Computed values

AgB2PO6 (C2/c)
functional: r2SCAN+rVV10
electric field gradient Vzz at Ag: -9.65 ×10²¹ V/m²
ηQ(Ag): 0.82
electric field gradient Vzz at B: 2.59 ×10²¹ V/m²
ηQ(B): 0.08
B quadrupolar coupling magnitude: 2.54 MHz
highest B NQR frequency: 1.27 MHz

SrNiAl4 (Pmma)
functional: DFT (r2SCAN)
electric field gradient Vzz at Sr: 3.30 ×10²¹ V/m²
ηQ(Sr): 0.99
Sr quadrupolar coupling magnitude: 24.3 MHz
highest Sr NQR frequency: 3.71 MHz
electric field gradient Vzz at Ni: -1.54 ×10²¹ V/m²
ηQ(Ni): 0.89

TmCr4Al8 (I4/mmm)
functional: DFT (r2SCAN)
electric field gradient Vzz at Cr: -3.28 ×10²¹ V/m²
ηQ(Cr): 0.14
Cr quadrupolar coupling magnitude: 11.9 MHz
highest Cr NQR frequency: 5.96 MHz

Sc2HfZn6 (P6/mmm)
functional: DFT (r2SCAN)
electric field gradient Vzz at Sc: -2.54 ×10²¹ V/m²
ηQ(Sc): 0.00
Sc quadrupolar coupling magnitude: 13.5 MHz
highest Sc NQR frequency: 2.90 MHz
electric field gradient Vzz at Hf: -24.4 ×10²¹ V/m²
ηQ(Hf): 0.00

TiNb5Sn2 (P-4m2)
functional: DFT (r2SCAN)
electric field gradient Vzz at Ti: -1.23 ×10²¹ V/m²
ηQ(Ti): 0.00
Ti quadrupolar coupling magnitude: 7.35 MHz
highest Ti NQR frequency: 1.57 MHz
electric field gradient Vzz at Sn: 1.16 ×10²¹ V/m²
ηQ(Sn): 0.22

RbNaB2Cl8 (R-3m)
functional: r2SCAN+rVV10
electric field gradient Vzz at Rb: 0.78 ×10²¹ V/m²
ηQ(Rb): 0.00
Rb quadrupolar coupling magnitude: 2.52 MHz
highest Rb NQR frequency: 1.26 MHz
electric field gradient Vzz at Na: -0.45 ×10²¹ V/m²
ηQ(Na): 0.00

Ni4ZnSb (C2/m)
functional: DFT (r2SCAN)
electric field gradient Vzz at Zn: 3.87 ×10²¹ V/m²
ηQ(Zn): 0.71
Zn quadrupolar coupling magnitude: 11.4 MHz
highest Zn NQR frequency: 3.17 MHz
electric field gradient Vzz at Sb: 8.12 ×10²¹ V/m²
ηQ(Sb): 0.01

cubic ReO3 (Pm-3m)
functional: DFT (r2SCAN)
electric field gradient Vzz at Re: 0.00 ×10²¹ V/m²
electric field gradient Vzz at O: 4.80 ×10²¹ V/m²
ηQ(O): 0.00
O quadrupolar coupling magnitude: 2.97 MHz
highest O NQR frequency: 0.891 MHz

La2NbPt3Ge4 (P-4m2)
functional: DFT (r2SCAN)
electric field gradient Vzz at La: 2.81 ×10²¹ V/m²
ηQ(La): 0.74
La quadrupolar coupling magnitude: 14.0 MHz
highest La NQR frequency: 2.83 MHz
ηQ(Nb): 0.00

Pd8Ge2Sb (C2/m)
functional: DFT (r2SCAN)
electric field gradient Vzz at Ge: -2.95 ×10²¹ V/m²
ηQ(Ge): 0.56
Ge quadrupolar coupling magnitude: 14.0 MHz
highest Ge NQR frequency: 2.27 MHz
electric field gradient Vzz at Sb: -10.2 ×10²¹ V/m²
ηQ(Sb): 0.75

LiIn5O8 (F-43m)
functional: DFT (r2SCAN)
electric field gradient Vzz at Li: 0.00 ×10²¹ V/m²

GdRuB2 (Pnma)
functional: DFT (r2SCAN)
electric field gradient Vzz at Gd: 10.1 ×10²¹ V/m²
ηQ(Gd): 0.49
Gd quadrupolar coupling magnitude: 312 MHz
highest Gd NQR frequency: 162 MHz
electric field gradient Vzz at Ru: 8.22 ×10²¹ V/m²
ηQ(Ru): 0.60

TiTaRhPt (I-4m2)
functional: DFT (r2SCAN)
electric field gradient Vzz at Ti: -0.69 ×10²¹ V/m²
ηQ(Ti): 0.00
Ti quadrupolar coupling magnitude: 4.12 MHz
highest Ti NQR frequency: 0.884 MHz
ηQ(Ta): 0.00

MgZnSi2O6 (Pbca)
functional: DFT (r2SCAN)
electric field gradient Vzz at Mg: -1.20 ×10²¹ V/m²
ηQ(Mg): 0.29
Mg quadrupolar coupling magnitude: 5.79 MHz
highest Mg NQR frequency: 1.71 MHz
electric field gradient Vzz at Zn: -9.17 ×10²¹ V/m²
ηQ(Zn): 0.24

Hf3Fe2Zn3 (P-62m)
functional: DFT (r2SCAN)
electric field gradient Vzz at Hf: 25.2 ×10²¹ V/m²
ηQ(Hf): 0.12
Hf quadrupolar coupling magnitude: 2054 MHz
highest Hf NQR frequency: 439 MHz
electric field gradient Vzz at Fe: 0.08 ×10²¹ V/m²
ηQ(Fe): 0.00

La4ZnGaO (Cmcm)
functional: DFT (r2SCAN)
electric field gradient Vzz at Zn: 7.84 ×10²¹ V/m²
ηQ(Zn): 0.00
Zn quadrupolar coupling magnitude: 23.1 MHz
highest Zn NQR frequency: 6.94 MHz
electric field gradient Vzz at Ga: 3.43 ×10²¹ V/m²
ηQ(Ga): 0.01

AgZnPS4 (I-4)
functional: DFT (r2SCAN)
electric field gradient Vzz at P: 0.15 ×10²¹ V/m²
ηQ(P): 0.00
electric field gradient Vzz at S: 17.9 ×10²¹ V/m²
ηQ(S): 0.41
S quadrupolar coupling magnitude: 30.0 MHz
highest S NQR frequency: 15.4 MHz

MnTeO2 (R-3m)
functional: r2SCAN+U
electric field gradient Vzz at O: 4.28 ×10²¹ V/m²
ηQ(O): 0.01
O quadrupolar coupling magnitude: 2.65 MHz
highest O NQR frequency: 0.794 MHz

SrMgOsO6 (P312)
functional: DFT (r2SCAN)
electric field gradient Vzz at Sr: -1.99 ×10²¹ V/m²
ηQ(Sr): 0.00
Sr quadrupolar coupling magnitude: 14.7 MHz
highest Sr NQR frequency: 2.45 MHz
electric field gradient Vzz at Mg: 0.094 ×10²¹ V/m²
ηQ(Mg): 0.00

Sr4Pd2Ga3 (C2/m)
functional: DFT (r2SCAN)
electric field gradient Vzz at Pd: 7.06 ×10²¹ V/m²
ηQ(Pd): 0.37
Pd quadrupolar coupling magnitude: 113 MHz
highest Pd NQR frequency: 33.0 MHz

Ac2HfP2N6 (R-3m)
functional: DFT (r2SCAN)
electric field gradient Vzz at Ac: 33.8 ×10²¹ V/m²
ηQ(Ac): 0.00
electric field gradient Vzz at Hf: 0.80 ×10²¹ V/m²
ηQ(Hf): 0.00
Hf quadrupolar coupling magnitude: 65.1 MHz
highest Hf NQR frequency: 14.0 MHz

CaNbNi10 (Pmmm)
functional: DFT (r2SCAN)
electric field gradient Vzz at Ca: 2.53 ×10²¹ V/m²
ηQ(Ca): 0.02
Ca quadrupolar coupling magnitude: 2.50 MHz
highest Ca NQR frequency: 0.535 MHz
electric field gradient Vzz at Nb: 11.8 ×10²¹ V/m²
ηQ(Nb): 0.19

MgGe(PO4)2 (C2/m)
functional: DFT (r2SCAN)
electric field gradient Vzz at Mg: -3.40 ×10²¹ V/m²
ηQ(Mg): 0.39
Mg quadrupolar coupling magnitude: 16.3 MHz
highest Mg NQR frequency: 4.77 MHz
electric field gradient Vzz at Ge: -6.66 ×10²¹ V/m²
ηQ(Ge): 0.18

ZrSbSe4 (C2/m)
functional: r2SCAN+rVV10
electric field gradient Vzz at Zr: -0.53 ×10²¹ V/m²
ηQ(Zr): 0.18
Zr quadrupolar coupling magnitude: 2.28 MHz
highest Zr NQR frequency: 0.678 MHz
electric field gradient Vzz at Sb: 4.36 ×10²¹ V/m²
ηQ(Sb): 0.21

MnTiSe3 (C2/m)
functional: DFT (r2SCAN)
electric field gradient Vzz at Mn: 2.03 ×10²¹ V/m²
ηQ(Mn): 0.15
Mn quadrupolar coupling magnitude: 16.2 MHz
highest Mn NQR frequency: 4.84 MHz
electric field gradient Vzz at Ti: 0.68 ×10²¹ V/m²
ηQ(Ti): 0.23

C4H6DyFO6 (C2/m)
functional: r2SCAN+rVV10
electric field gradient Vzz at F: 2.53 ×10²¹ V/m²
ηQ(F): 0.22

Y2PdCu3 (Fmmm)
functional: DFT (r2SCAN)
electric field gradient Vzz at Pd: 8.77 ×10²¹ V/m²
ηQ(Pd): 0.33
Pd quadrupolar coupling magnitude: 140 MHz
highest Pd NQR frequency: 41.2 MHz

C10H17BN4O5 (P2_1)
functional: r2SCAN+rVV10
electric field gradient Vzz at B: 1.60 ×10²¹ V/m²
ηQ(B): 0.92
B quadrupolar coupling magnitude: 1.57 MHz
highest B NQR frequency: 0.890 MHz

Ca2MgAl (P4/mmm)
functional: DFT (r2SCAN)
electric field gradient Vzz at Ca: 0.01 ×10²¹ V/m²
electric field gradient Vzz at Mg: 0.32 ×10²¹ V/m²
ηQ(Mg): 0.00
Mg quadrupolar coupling magnitude: 1.52 MHz
highest Mg NQR frequency: 0.457 MHz
electric field gradient Vzz at Al: -0.79 ×10²¹ V/m²

Ra2EuSbO6 (Fm-3m)
functional: DFT (r2SCAN)
electric field gradient Vzz at O: 7.22 ×10²¹ V/m²
ηQ(O): 0.05
O quadrupolar coupling magnitude: 4.47 MHz
highest O NQR frequency: 1.34 MHz

Rb2K3AgBr6 (C2/m)
functional: r2SCAN+rVV10
electric field gradient Vzz at Rb: 1.35 ×10²¹ V/m²
ηQ(Rb): 0.69
Rb quadrupolar coupling magnitude: 4.35 MHz
highest Rb NQR frequency: 2.34 MHz
electric field gradient Vzz at Ag: -4.82 ×10²¹ V/m²
ηQ(Ag): 0.20

Co2Rh5Ir2 (C2/m)
functional: DFT (r2SCAN)
electric field gradient Vzz at Co: 3.24 ×10²¹ V/m²
Co quadrupolar coupling magnitude: 32.9 MHz
highest Co NQR frequency: 7.02 MHz